With SOGGA, we obtain for Ga₃Pd₂Gd in #191 a unit-cell volume (6 atoms) of 101.7 Å³.